First-principles data

According to r²SCAN, AgCuHgSnSe4 [Aem2] has a DOS near EF (about ±0.4 eV) of 0.225 states/eV per atom and a ΔE vs. I-4 order of 52.92 meV/atom.

At the r²SCAN level, Lu9Al3O2 [P-3m1] (fixed Sc9Al3O2 cell) shows a DOS near EF (about ±0.4 eV) of 0.619 states/eV per atom.